| Formula | Space group | Case | Functional | Remark | Result |
|---|---|---|---|---|---|
| Au2 O3 | Fdd2 | temperature: 300 K | r2SCAN | - | lattice thermal conductivity within one 100 nm grain (a) 22 W/(m K); lattice thermal conductivity within one 100 nm grain (b) 14 W/(m K); lattice thermal conductivity within one 100 nm grain (c) 7.7 W/(m K) |
| TbYAg2Se4 | Cmm2 | - | r2SCAN shifted to the HSE06 gap | 4f levels left out | calculated onset above band gap 0.50 eV; onset of direct absorption at 10 per μm 3.02 eV; direct absorption at 589 nm 0.0074 per μm; efficiency of an ideal solar cell 0.5 μm thick by direct absorption 11.7 % |
| Zr4GaGe | P4/mcc | - | r2SCAN | - | electrons per atom (filled shells, Zr 4d) 3.0; band centre from the Fermi level (filled shells, Zr 4d) -1.22 eV; electrons per atom (filled shells, Ga 4s) 1.1; band centre from the Fermi level (filled shells, Ga 4s) -6.38 eV; electrons per atom (filled shells, Ga 4p) 2.5; band centre from the Fermi level (filled shells, Ga 4p) -2.03 eV |
| a-Al2HfO5 | - | La_Hf center | HSE06 | this method missed its lab check; a learned potential made the glass | standard deviation over sites of the vertical level above valence band (charge 0 to -1) 0.10 eV |
| O6 Pb2 Ti1 Zr1 | P4mm | CB electrons | r2SCAN + SOC | - | Seebeck coefficient at 600 K (doping 1e+18 per cm³) -597 μV/K; Seebeck coefficient at 600 K (doping 1e+19 per cm³) -404 μV/K; Seebeck coefficient at 600 K (doping 1e+20 per cm³) -243 μV/K; Seebeck coefficient at 600 K (doping 1e+21 per cm³) -107 μV/K |
| Fe3 Ga16 Y4 | P4/mmm | - | r2SCAN | - | log moment slope with log volume 1.45; hydrostatic bulk modulus 84.9 GPa |
| Pb2RuF8 | C2/m | - | HSE06 | - | calculated least direct gap 2.56 eV |
| MgHg4SeTe4 | Imm2 | (100) surface, 9.1 Å film | rSCAN | - | surface electron affinity 4.2 eV |
| Ag3 Na1 Se4 Zr1 | P-43m | - | r2SCAN | - | lowest optical phonon at the zone centre (negative if imaginary) 34.16 cm⁻¹; mean electronic relative permittivity 5.223; long-wavelength refractive index (mean over directions) 2.285; birefringence (extraordinary less ordinary index) 0.000 |
| Ba2 O3 Pd1 | Immm | - | r2SCAN | - | smallest cell that fits SrTiO3(001) within 2% 107 Å²; strain at the best simple match to SrTiO3(001) 4.8 % |
| F1 K3 O4 Se1 | P-43m | with the lattice vectors of K3TeO4F | HSEsol | - | calculated smallest direct gap 5.897 eV |
| Ca2 Ge1 Pd2 | Fdd2 | free holes | r2SCAN + SOC | The undoped crystal's own electrons and holes change the coefficient by 10 μV/K or more up to 10²⁰ per cm³ at 300 K, up to 10²¹ at 600 K and up to 10²¹ at 900 K, and the second set's often at heavier doping and lower temperature too. Those values, of which some even have their sign reversed, hang on the overlap, and on giving electrons and holes the same relaxation time. HSE06 gives these bands no gap | Seebeck coefficient at 300 K (doping 1e+18 per cm³) -12 μV/K; Seebeck coefficient at 300 K (doping 1e+19 per cm³) -12 μV/K; Seebeck coefficient at 300 K (doping 1e+20 per cm³) -9 μV/K; Seebeck coefficient at 300 K (doping 1e+21 per cm³) 21 μV/K |
| K2PdBr4 | P4/mmm | electrons | HSE06 + SOC | - | highest power factor over relaxation time (300 K) 7.1 ×10¹⁰ W/(m K² s); highest power factor over relaxation time (600 K) 20 ×10¹⁰ W/(m K² s); highest power factor over relaxation time (900 K) 30 ×10¹⁰ W/(m K² s) |
| Al1 P3 Si1 | Pnma | temperature: 300 K | r2SCAN | - | median free path (heat carriers) 57 nm; median speed (heat carriers) 4.3 km/s; median lifetime (heat carriers) 12 ps |
| alpha-SnSe | - | - | r2SCAN+rVV10 | - | longest distance from Sn to its first shell of neighbours 2.775 Å |
| Mo2 Rh1 V3 | P4/mmm | - | r2SCAN | - | energy of formation -0.2 eV/atom |
| Br3 Hg2 Te1 | P2_1/c | - | r2SCAN+rVV10 | - | hole density of states mass 4.4 m_e; effective density of valence states at 300 K 2.3e+20 per cm³; distance to the next valence band 0.00 eV |
| Se1 Te7 Zn8 | F-43m | - | r2SCAN+rVV10 | - | volume 27 Å³/atom |
| C1 O5 Te1 | P-1 | - | r2SCAN+rVV10 | - | density 4.12 g/cm³; energy above competing phases 44 meV/atom; cohesive energy 4.62 eV/atom |
| Mn3 Nb2 Sn1 | R-3m | with the lattice vectors of Nb2Mn3Ge | PBEsol | - | net moment 0.5 μB/atom |
| Ge1 H1 Se1 | Immm | - | r2SCAN+rVV10 | - | energy of formation -0.1 eV/atom |
| HgH4TeO6 | Pna21 | - | r2SCAN+rVV10 | - | bulk modulus 50 GPa |
| film of YB12(100) [Fm-3m] on 4H SiC(11-20) | - | - | r2SCAN+rVV10 with HSE06 band edges | this method failed a lab check: a barrier's change between two metals on one substrate | electron barrier 1.66 eV; hole barrier 1.48 eV |
| Sc8Ga2Sn | C2/m | - | r2SCAN | - | magnetisation 0.17 T; spin polarisation at Fermi level 17 % |
| FeNiPt | C2 | - | r2SCAN | - | mean Bader basin volume (Fe) 10.1 Å³; mean Bader basin volume (Ni) 10.9 Å³; mean Bader basin volume (Pt) 17.4 Å³ |
| Cl8 Cs3 Mn1 Na3 | R-3m | - | r2SCAN+U+rVV10 | - | electron mass (in the ab plane) 0.48 m_e; electron mass (along c) 0.52 m_e |
| B4 La1 O12 Y3 | R32 | - | r2SCAN | - | electron density of states mass 13 m_e; effective density of conduction states at 300 K 1.1e+21 per cm³; distance to the next conduction band 0.00 eV; hole mass 2.4 m_e; hole density of states mass 2.1 m_e; effective density of valence states at 300 K 7.6e+19 per cm³ |
| Hf3InN | Pm-3m | on the lattice of Ti3InN | r2SCAN | - | lowest optical phonon at the zone centre (negative if imaginary) 80.04 cm⁻¹ |
| Be1 H1 P1 Sr1 | P3m1 | - | HSE06 | - | calculated smallest direct gap 3.091 eV |
| Al1 Hf1 Ir1 Pd1 | F-43m | - | r2SCAN | - | volume 16 Å³/atom |
| K2 Na1 Sb1 | P6_3/mmc | - | r2SCAN+rVV10 | - | mean Bader charge (K) 0.71 e; mean Bader charge (Na) 0.75 e; mean Bader charge (Sb) -2.17 e |
| spinel Y2CdS4 | Fd-3m | - | r2SCAN+rVV10 | without LO-TO splitting | top optical phonon 341 cm-1 |